Simulation summary

Pr2NiSn6 (Cmmm) by r2SCAN meta-GGA -> conventional cell volume (18 atoms) 465.3 Å³